First-principles data

We ran r2SCAN meta-GGA on GdZrO4 (space group #2) (remark: the magnetic order is undecided) and found that its total magnetic moment is 1.33 μB/formula unit. When NiAs-type CuSn (space group #194) is calculated with r2SCAN meta-GGA, the total magnetic moment is 0.00 μB/formula unit. When GdPtSb (space group F-43m) is calculated with r2SCAN meta-GGA, the total magnetic moment is 0.00 μB/formula unit. When Ba3CrO5 (space group #140) is calculated with r²SCAN+U, the total magnetic moment is 0.00 μB/formula unit.